| formula | space group | system | method | remark | result |
|---|---|---|---|---|---|
| monoclinic zirconia | P2<sub>1</sub>/c | P substitutional on Zr, in the growth that favours it most | r²SCAN with HSE06 band edges | - | formation energy with Fermi level at valence band top (charge +1) -0.44 eV; formation energy with Fermi level at valence band top (charge 0) 3.19 eV; formation energy with Fermi level at valence band top (charge -1) 5.99 eV |
| 10H-silicon carbide | P3m1 | P substitutional on Si, site 1c at 2/3 1/3 0.7, in the growth that favours it most | r²SCAN with HSE06 band edges | - | formation energy with Fermi level at valence band top (charge +1) -1.37 eV; formation energy with Fermi level at valence band top (charge 0) 1.47 eV |
| Ca<sub>3</sub>Ge<sub>2</sub>P<sub>4</sub> | P2<sub>1</sub>/c | As substitutional on P, site 4e at 0.49 0.2 0.77, in the growth that favours it most | r²SCAN with HSE06 band edges | - | formation energy with Fermi level at valence band top (charge 0) 0.03 eV |
| Be(H<sub>2</sub>PO<sub>2</sub>)<sub>2</sub> (beryllium hypophosphite) | P4<sub>1</sub>2<sub>1</sub>2 | vacancy on the H sublattice, site 8b at 0.01 0.16 0.19, in equilibrium with the phases into which the crystal would decompose | r²SCAN+rVV10 with HSE06 band edges | - | formation energy with Fermi level at valence band top (charge +1) -2.11 eV; formation energy with Fermi level at valence band top (charge 0) 2.17 eV; formation energy with Fermi level at valence band top (charge -1) 5.89 eV |
| Zn2GaPN4 | I-4 | interstitial Ga, in equilibrium with the phases into which the crystal would decompose | r²SCAN with HSE06 band edges | - | formation energy with Fermi level at valence band top (charge +2) 2.60 eV; formation energy with Fermi level at valence band top (charge +1) 4.57 eV; formation energy with Fermi level at valence band top (charge 0) 7.93 eV; formation energy with Fermi level at valence band top (charge -1) 11.83 eV |
| Ba<sub>2</sub>AlNbO<sub>6</sub> (barium aluminum niobate) | Fm-3m | Mg substitutional on Al, in the growth that favours it most | r²SCAN with HSE06 band edges | further charges may be stable | formation energy with Fermi level at valence band top (charge -1) 2.24 eV |
| rhombohedral aluminum fluoride | - | interstitial Ta atom, in the growth that favours it most | r²SCAN with HSE06 band edges | - | formation energy with Fermi level at valence band top (charge +4) -12.36 eV; formation energy with Fermi level at valence band top (charge +3) -9.18 eV; formation energy with Fermi level at valence band top (charge +2) -4.39 eV; formation energy with Fermi level at valence band top (charge 0) 9.94 eV; formation energy with Fermi level at valence band top (charge -1) 19.19 eV; formation energy with Fermi level at valence band top (charge -2) 28.57 eV |
| CaCuSF | P4/nmm | La on Ca's site, in the growth that favours it most | r²SCAN with HSE06 band edges | further charges may be stable | formation energy with Fermi level at valence band top (charge +1) -0.41 eV; formation energy with Fermi level at valence band top (charge -1) 5.40 eV |
| FeSi2 | Cmce | Fe vacancy, site 8f at 0 0.19 0.19, in the growth that favours it most | r²SCAN with HSE06 band edges | - | formation energy with Fermi level at valence band top (charge +1) 2.03 eV; formation energy with Fermi level at valence band top (charge 0) 2.66 eV |
| Ga<sub>2</sub>Te<sub>3</sub> (gallium(III) telluride) | Cc | Zn substitutional on Ga, site 4a at 0 0.09 0, in the growth that favours it most | r²SCAN+rVV10 with HSE06 band edges | - | formation energy with Fermi level at valence band top (charge 0) 0.77 eV; formation energy with Fermi level at valence band top (charge -1) 0.79 eV |
| chalcopyrite AlAs<sub>2</sub>Ga | - | C substitutional on As, in the growth that favours it most | r²SCAN with HSE06 band edges | - | formation energy with Fermi level at valence band top (charge 0) 2.18 eV; formation energy with Fermi level at valence band top (charge -1) 2.24 eV |
| B<sub>2</sub>BaSe<sub>4</sub> | Cccm | La substitutional on Ba, in the growth that favours it most | r²SCAN+rVV10 with HSE06 band edges | further charges may be stable | formation energy with Fermi level at valence band top (charge +1) -0.18 eV |
| Cu<sub>2</sub>HgS<sub>4</sub>Si | Pmn2<sub>1</sub> | vacancy on the Si sublattice, in the growth that favours it most | r²SCAN with HSE06 band edges | - | formation energy with Fermi level at valence band top (charge -4) 7.96 eV |
| Sr<sub>3</sub>WO<sub>6</sub> (tristrontium tungstate) | R-3 | C substitutional on O, site 18f at 0.03 0.18 0.41, in the growth that favours it most | r²SCAN with HSE06 band edges | further charges may be stable | formation energy with Fermi level at valence band top (charge -2) 10.71 eV |
| KLaNaNbO<sub>5</sub> | P4/nmm | F substitutional on O, site 8j at 0.02 0.02 0.68, in the growth that favours it most | r²SCAN with HSE06 band edges | further charges may be stable | formation energy with Fermi level at valence band top (charge +1) -3.10 eV; formation energy with Fermi level at valence band top (charge -1) 6.17 eV |
| Ba<sub>2</sub>BiInSe<sub>5</sub> | Cmc2<sub>1</sub> | vacancy on the Bi sublattice, in the growth that favours it most | r²SCAN+rVV10 with HSE06 band edges | further charges may be stable | formation energy with Fermi level at valence band top (charge +3) 0.66 eV; formation energy with Fermi level at valence band top (charge +1) 0.88 eV; formation energy with Fermi level at valence band top (charge -1) 2.62 eV; formation energy with Fermi level at valence band top (charge -2) 3.46 eV; formation energy with Fermi level at valence band top (charge -3) 4.39 eV |
| Al2SiO5 | Pnnm | Si on Al's site, site 4g at 0.13 0.36 0, in the growth that favours it most | r²SCAN with HSE06 band edges | further charges may be stable | formation energy with Fermi level at valence band top (charge +1) -3.31 eV; formation energy with Fermi level at valence band top (charge -1) 9.33 eV |
| 3R-MoSeS | R3m | Sm on Mo's site, in the growth that favours it most | r²SCAN+rVV10 with HSE06 band edges | further charges may be stable | formation energy with Fermi level at valence band top (charge -1) 4.52 eV |
| CuGaSeTe | Cc | Te-on-Se antisite defect, in the growth that favours it most | r²SCAN+rVV10 with HSE06 band edges | - | formation energy with Fermi level at valence band top (charge 0) 0.04 eV |
| hafnon (hafnium silicate) | - | Mo substitutional on Si, in the growth that favours it most | r²SCAN with HSE06 band edges | - | formation energy with Fermi level at valence band top (charge -4) 27.31 eV |
| M'-yttrium tantalate | - | interstitial H atom, in the growth that favours it most | r²SCAN with HSE06 band edges | - | formation energy with Fermi level at valence band top (charge +1) -2.00 eV; formation energy with Fermi level at valence band top (charge -1) 6.15 eV |
| CsK<sub>2</sub>Sb (cesium potassium antimonide) | Fm-3m | O substitutional on Sb, in the growth that favours it most | r²SCAN+rVV10 with HSE06 band edges | - | formation energy with Fermi level at valence band top (charge +1) 0.84 eV; formation energy with Fermi level at valence band top (charge 0) 1.74 eV; formation energy with Fermi level at valence band top (charge -1) 3.56 eV |
| Bi3In5S12 | C2/m | N on S's site, site 4i at 0.19 0 0.35, in the growth that favours it most | r²SCAN with HSE06 band edges | - | formation energy with Fermi level at valence band top (charge +3) 0.36 eV; formation energy with Fermi level at valence band top (charge +2) 1.50 eV; formation energy with Fermi level at valence band top (charge +1) 2.28 eV; formation energy with Fermi level at valence band top (charge 0) 3.24 eV; formation energy with Fermi level at valence band top (charge -1) 3.80 eV |
| α-strontium cyanamide | Pnma | vacancy on the Sr sublattice, in the growth that favours it most | r²SCAN with HSE06 band edges | further charges may be stable | formation energy with Fermi level at valence band top (charge +2) 6.14 eV; formation energy with Fermi level at valence band top (charge 0) 5.81 eV; formation energy with Fermi level at valence band top (charge -1) 6.70 eV; formation energy with Fermi level at valence band top (charge -2) 8.61 eV |
| RbYO2 | R-3m | Y vacancy, in the growth that favours it most | r²SCAN with HSE06 band edges | - | formation energy with Fermi level at valence band top (charge +1) 4.29 eV; formation energy with Fermi level at valence band top (charge 0) 5.25 eV; formation energy with Fermi level at valence band top (charge -2) 7.27 eV; formation energy with Fermi level at valence band top (charge -3) 9.35 eV |
| S<sub>3</sub>Sn<sub>2</sub>Te | C2/m | Al substitutional on Sn, site 4i at 0.25 0 0.5, in the growth that favours it most | r²SCAN+rVV10 with HSE06 band edges | - | formation energy with Fermi level at valence band top (charge +1) 1.53 eV; formation energy with Fermi level at valence band top (charge 0) 1.13 eV; formation energy with Fermi level at valence band top (charge -1) 1.53 eV |
| BGa<sub>7</sub>N<sub>8</sub> | Cm | O substitutional on N, site 4b at 0.08 0.28 0.53, in the growth that favours it most | r²SCAN with HSE06 band edges | further charges may be stable | formation energy with Fermi level at valence band top (charge +1) -2.55 eV; formation energy with Fermi level at valence band top (charge -1) 4.03 eV |
| AgAuO<sub>2</sub> | P2<sub>1</sub>/c | interstitial H atom, in equilibrium with the phases into which the crystal would decompose | r²SCAN with HSE06 band edges | - | formation energy with Fermi level at valence band top (charge +1) 0.06 eV; formation energy with Fermi level at valence band top (charge 0) 1.79 eV |
| CaF<sub>4</sub>Sr | R-3m | interstitial F, in the growth that favours it most | r²SCAN with HSE06 band edges | - | formation energy with Fermi level at valence band top (charge 0) 1.63 eV; formation energy with Fermi level at valence band top (charge -1) 3.59 eV |
| GePdS<sub>2</sub>Se | C2/m | Sb substitutional on Ge, in the growth that favours it most | r²SCAN+rVV10 with HSE06 band edges | - | formation energy with Fermi level at valence band top (charge +1) 0.28 eV; formation energy with Fermi level at valence band top (charge 0) 1.41 eV; formation energy with Fermi level at valence band top (charge -1) 2.97 eV |
| AgSe<sub>2</sub>Y | P2<sub>1</sub>2<sub>1</sub>2<sub>1</sub> | Sr substitutional on Ag, in the growth that favours it most | r²SCAN with HSE06 band edges | - | formation energy with Fermi level at valence band top (charge +1) 0.45 eV; formation energy with Fermi level at valence band top (charge 0) 2.46 eV |
| Bi<sub>2</sub>O<sub>6</sub>S | C2/c | Pb substitutional on Bi, in the growth that favours it most | r²SCAN with HSE06 band edges | - | formation energy with Fermi level at valence band top (charge +1) 0.16 eV; formation energy with Fermi level at valence band top (charge -1) 2.07 eV |